r²SCAN gives rhombohedral NaTaF6 (R-3) a ΔH_f of -3.47 eV/atom.
r²SCAN gives LiNb2O5 (Cc) (remark: the magnetic order is undecided) a largest atomic magnetic moment of 0.27 μ_B, a saturation magnetization of 0.13 T, a magnitude of the spin polarisation of the Fermi-level density of states of 100 % and an energy advantage of parallel spin alignment over the best alternative arrangement of 1.2 meV per magnetic atom.